Zr₂CuAu in Pmma, No. 51
functional: r²SCAN
D(EF): 0.56 per eV per atom